First-principles data

delta-yttrium pyrosilicate (Y2Si2O7) in Pnma | r2SCAN | constant-volume heat capacity (Cv, 50 K) 23 J/(mol K) | constant-volume heat capacity (Cv, 100 K) 74 J/(mol K) | constant-volume heat capacity (Cv, 200 K) 146 J/(mol K) | constant-volume heat capacity (Cv, 298 K) 188 J/(mol K) | constant-volume heat capacity (Cv, 600 K) 242 J/(mol K) | constant-volume heat capacity (Cv, 1000 K) 262 J/(mol K)
orthorhombic K2NaGaP2 (potassium sodium gallium phosphide) in Ibam | r2SCAN+rVV10 | constant-volume heat capacity (Cv, 50 K) 43.8 J/(mol K) | constant-volume heat capacity (Cv, 100 K) 94.2 J/(mol K) | constant-volume heat capacity (Cv, 200 K) 130.2 J/(mol K) | constant-volume heat capacity (Cv, 298 K) 140.4 J/(mol K) | constant-volume heat capacity (Cv, 600 K) 147.0 J/(mol K) | constant-volume heat capacity (Cv, 1000 K) 148.8 J/(mol K)
tetragonal digallium pentatelluride (Ga2Te5) in I4/m | r2SCAN+rVV10 | constant-volume heat capacity (Cv, 50 K) 84.7 J/(mol K) | constant-volume heat capacity (Cv, 100 K) 135.8 J/(mol K) | constant-volume heat capacity (Cv, 200 K) 162.4 J/(mol K) | constant-volume heat capacity (Cv, 298 K) 168.7 J/(mol K) | constant-volume heat capacity (Cv, 600 K) 172.9 J/(mol K) | constant-volume heat capacity (Cv, 1000 K) 174.3 J/(mol K)
tetragonal LaCoGe (lanthanum cobalt germanide) in P4/nmm | r2SCAN | constant-volume heat capacity (Cv, 50 K) 24.9 J/(mol K) | constant-volume heat capacity (Cv, 100 K) 52.5 J/(mol K) | constant-volume heat capacity (Cv, 200 K) 67.8 J/(mol K) | constant-volume heat capacity (Cv, 298 K) 71.7 J/(mol K) | constant-volume heat capacity (Cv, 600 K) 74.1 J/(mol K) | constant-volume heat capacity (Cv, 1000 K) 74.4 J/(mol K)